Calculated properties

crystal	symmetry	functional	cell volume V (hexagonal axes) [Å³]	number of formula units Z
lithium antimonate	R-3, no. 148	r2SCAN	339.6	6